- monoclinic Ce(TeO3)2 [No. 14]: DFT (r2SCAN) elastic constant (C46) 1.1 GPa
- orthorhombic BaCuGe2 [No. 63]: DFT (r2SCAN) bulk modulus 60 GPa
- rhombohedral Rb4NaCe3Se8 [No. 166]: r²SCAN+rVV10 field gradient Vzz (Na) 0.27 ×10²¹ V/m², field gradient's asymmetry (Na) 0.00, quadrupole coupling size (Na) 0.680 MHz, highest NQR line (Na) 0.340 MHz
- cubic Sr2TiGeO6 [No. 225]: DFT (r2SCAN) elastic constant (C11) 339 GPa, elastic constant (C12) 121 GPa, elastic constant (C44) 140 GPa